Calculated properties

formula  space group  functional  result
ruthenium diselenide  P2₁/m  r2SCAN + SOC  valence spin splitting 0.00 meV; valence spin splitting coefficient α 0.00 eV Å; conduction spin splitting 0.00 meV; conduction spin splitting coefficient α 0.00 eV Å
KCaI3  Cmcm  r2SCAN + SOC  valence spin splitting 0.00 meV; valence spin splitting coefficient α 0.00 eV Å; conduction spin splitting 0.00 meV; conduction spin splitting coefficient α 0.00 eV Å
Ac3O4Br  Cmcm  r2SCAN + SOC  valence spin splitting 0.00 meV; valence spin splitting coefficient α 0.00 eV Å; conduction spin splitting 0.00 meV; conduction spin splitting coefficient α 0.00 eV Å
silicon dioxide  Imma  r2SCAN + SOC  valence spin splitting 0.00 meV; valence spin splitting coefficient α 0.00 eV Å; conduction spin splitting 0.00 meV; conduction spin splitting coefficient α 0.00 eV Å
Ag3RhF6  Fmmm  r2SCAN + SOC  valence spin splitting 0.00 meV; valence spin splitting coefficient α 0.00 eV Å; conduction spin splitting 0.00 meV; conduction spin splitting coefficient α 0.00 eV Å
silver(I) carbonate  C2/c  r2SCAN + SOC  valence spin splitting 0.00 meV; valence spin splitting coefficient α 0.00 eV Å; conduction spin splitting 0.00 meV; conduction spin splitting coefficient α 0.00 eV Å
C12H12F3NO3S  P1  r2SCAN + SOC  valence spin splitting 0.00 meV; conduction spin splitting 0.00 meV
RbMgInP₂  C2/m  r2SCAN + SOC  valence spin splitting 0.00 meV; valence spin splitting coefficient α 0.00 eV Å; conduction spin splitting 0.00 meV; conduction spin splitting coefficient α 0.00 eV Å
Cs₂SeBr₂F₄  I4/mmm  r2SCAN + SOC  valence spin splitting 0.00 meV; valence spin splitting coefficient α 0.00 eV Å; conduction spin splitting 0.00 meV; conduction spin splitting coefficient α 0.00 eV Å
Bi(SO₃)F  P2₁/m  r2SCAN + SOC  valence spin splitting 0.00 meV; valence spin splitting coefficient α 0.00 eV Å; conduction spin splitting 0.00 meV; conduction spin splitting coefficient α 0.00 eV Å
KScS₄  P4/nbm  r2SCAN + SOC  valence spin splitting 0.00 meV; valence spin splitting coefficient α 0.00 eV Å; conduction spin splitting 0.00 meV; conduction spin splitting coefficient α 0.00 eV Å
Fr4ZnP2  R-3m  r2SCAN + SOC  valence spin splitting 0.00 meV; valence spin splitting coefficient α 0.00 eV Å; conduction spin splitting 0.00 meV; conduction spin splitting coefficient α 0.00 eV Å
Ba₃CaTc₂N₆  P3̄m1  r2SCAN + SOC  valence spin splitting 0.00 meV; valence spin splitting coefficient α 0.00 eV Å; conduction spin splitting 0.00 meV; conduction spin splitting coefficient α 0.00 eV Å
C₁₂H₁₂CoS  C2  r2SCAN + SOC  valence spin splitting 0.00 meV; conduction spin splitting 19 meV; conduction spin splitting coefficient α 0.11 eV Å
CdZn₄Te₅  P3m1  r2SCAN + SOC  valence spin splitting 0.00 meV; conduction spin splitting 0.00 meV
C₁₅H₁₂N₄O₂  P1̄  r2SCAN + SOC  valence spin splitting 0.00 meV; valence spin splitting coefficient α 0.00 eV Å; conduction spin splitting 0.00 meV; conduction spin splitting coefficient α 0.00 eV Å
CoSeCl  P3m1  r2SCAN + SOC  valence spin splitting 61 meV; conduction spin splitting 6 meV
PdGa₂Br₈  C2/m  r2SCAN + SOC  valence spin splitting 0.00 meV; valence spin splitting coefficient α 0.00 eV Å; conduction spin splitting 0.00 meV; conduction spin splitting coefficient α 0.00 eV Å
Tl2SrMgF6  C2/m  r2SCAN + SOC  valence spin splitting 0.00 meV; valence spin splitting coefficient α 0.00 eV Å; conduction spin splitting 0.00 meV; conduction spin splitting coefficient α 0.00 eV Å
LiScTeS₄  Imma  r2SCAN + SOC  valence spin splitting 0.00 meV; valence spin splitting coefficient α 0.00 eV Å; conduction spin splitting 0.00 meV; conduction spin splitting coefficient α 0.00 eV Å
Cs₄ICl₃  Cmmm  r2SCAN + SOC  valence spin splitting 0.00 meV; valence spin splitting coefficient α 0.00 eV Å; conduction spin splitting 0.00 meV; conduction spin splitting coefficient α 0.00 eV Å
Cs₃Pb₂I₂Cl₅  I4/mmm  r2SCAN + SOC  valence spin splitting 0.00 meV; valence spin splitting coefficient α 0.00 eV Å; conduction spin splitting 0.00 meV; conduction spin splitting coefficient α 0.00 eV Å
K₄AgAuP₂  C2/m  r2SCAN + SOC  valence spin splitting 0.00 meV; valence spin splitting coefficient α 0.00 eV Å; conduction spin splitting 0.00 meV; conduction spin splitting coefficient α 0.00 eV Å
HgUO4  Cmmm  r2SCAN + SOC  valence spin splitting 0.00 meV; valence spin splitting coefficient α 0.00 eV Å; conduction spin splitting 0.00 meV; conduction spin splitting coefficient α 0.00 eV Å
C₁₆H₁₃ClFN₃O₂S  P1̄  r2SCAN + SOC  valence spin splitting 0.00 meV; valence spin splitting coefficient α 0.00 eV Å; conduction spin splitting 0.00 meV; conduction spin splitting coefficient α 0.00 eV Å
Ca₂SnGeN₄  Pmn2₁  r2SCAN + SOC  valence spin splitting 6 meV; conduction spin splitting 0.00 meV; conduction spin splitting coefficient α 0.06 eV Å
CaScBO4  P21/m  r2SCAN + SOC  valence spin splitting 0.00 meV; valence spin splitting coefficient α 0.00 eV Å; conduction spin splitting 0.00 meV; conduction spin splitting coefficient α 0.00 eV Å
C₅H₁₀N₂O₂  P2₁/c  r2SCAN + SOC  valence spin splitting 0.00 meV; valence spin splitting coefficient α 0.00 eV Å; conduction spin splitting 0.00 meV; conduction spin splitting coefficient α 0.00 eV Å
RbK(BF4)2  R-3m  r2SCAN + SOC  valence spin splitting 0.00 meV; valence spin splitting coefficient α 0.00 eV Å; conduction spin splitting 0.00 meV; conduction spin splitting coefficient α 0.00 eV Å
LiH₃F₄  R3̄c  r2SCAN + SOC  valence spin splitting 0.00 meV; valence spin splitting coefficient α 0.00 eV Å; conduction spin splitting 0.00 meV; conduction spin splitting coefficient α 0.00 eV Å
C9H10ClCuNO3P  P-1  r2SCAN + SOC  valence spin splitting 0.00 meV; valence spin splitting coefficient α 0.00 eV Å; conduction spin splitting 0.00 meV; conduction spin splitting coefficient α 0.00 eV Å
Ag₃Br₅  P1̄  r2SCAN + SOC  valence spin splitting 0.00 meV; valence spin splitting coefficient α 0.00 eV Å; conduction spin splitting 0.00 meV; conduction spin splitting coefficient α 0.00 eV Å